Calculated properties

C16H18N4O4 (P-1) / r2SCAN+rVV10 / energy spacing of the two uppermost valence bands: 0.17 eV
film of Hf3Te2(001) (I4/mmm) on Ca4P2O(001) (I4/mmm) / r2SCAN+rVV10 with HSE06 band edges (remark: this method failed a lab check: a barrier's change between two metals on one substrate) / Schottky barrier height for electrons: 1.58 eV / Schottky barrier height for holes: 0.46 eV